Computed values

At the r2SCAN+rVV10 with HSE06 band edges level, interstitial Te in Sb₂Te₂S in #166 (at the allowed chemical potentials that minimize its formation energy) (remark: further charges may be stable) shows an E_form (EF at midgap) of 2.10 eV.